Computed values

O4SnZr (space group P2/c), temperature: 300 / Boltzmann equation in r2SCAN / average lattice thermal conductivity at 300 K from the Boltzmann transport equation with r2SCAN: 12.47 W m-1 K-1 / minimum over directions of the r2SCAN lattice thermal conductivity (LTC) at 300 K: 10.37 W m-1 K-1 / κL anisotropy (max/min) at 300 K from the r²SCAN phonon BTE: 1.35 / mean relative spectral width of the phonon modes at 300 K from Boltzmann transport theory at the r²SCAN level: 1.33 % / wave-like tunneling fraction of the lattice thermal conductivity at 300 K from the Boltzmann transport equation with r2SCAN: 3.06 %
GaAl2P3 (space group Imm2), temperature: 300 / Boltzmann equation in r2SCAN / average lattice thermal conductivity at 300 K from the Boltzmann transport equation with r2SCAN: 45.62 W m-1 K-1 / minimum over directions of the r2SCAN lattice thermal conductivity (LTC) at 300 K: 40.19 W m-1 K-1 / maximum-to-minimum directional phonon thermal conductivity ratio at 300 K from the r²SCAN functional: 1.36 / mean fractional phonon linewidth ⟨Γ/ω⟩ at T = 300 K from r²SCAN: 0.4 % / wave-like tunneling fraction of the lattice thermal conductivity at 300 K from the Boltzmann transport equation with r2SCAN: 0.00 %